## ZrMo<sub>3</sub>B<sub>2</sub>C<sub>2</sub> in Amm2
r²SCAN results
heat of formation: -0.49 eV per atom

## Cd2Mg5ZnTe8 in Amm2
HSE06 results
heat of formation: -0.86 eV per atom

## La<sub>2</sub>Pt<sub>3</sub>Al<sub>4</sub>Ge in P-4m2
r²SCAN results
heat of formation: -1.06 eV per atom

## Ir<sub>4</sub>Ga<sub>8</sub>B in I4<sub>1</sub>/acd
r²SCAN results
heat of formation: -0.50 eV per atom